First-principles data

Formula  Symmetry  Functional  Result
Pt3Au2Cu  P-3m1, No. 164  EAM (force field)  unit-cell volume 90.06 Å³; number of atoms in the cell 6
CaGa2Se2Te2  Cccm, No. 66  PET-OMAD-S (machine-learned potential)  unit-cell volume 768.0 Å³; number of atoms in the cell 28
GaSF  Pnnm, No. 58  PET-OMat-S+D3(BJ) (machine-learned potential)  unit-cell volume (Z = 4) 212.6 Å³; volume per atom 17.72 Å³
Mg5TiAl2  C222, No. 21  r2SCAN  unit-cell volume (Z = 2) 316.6 Å³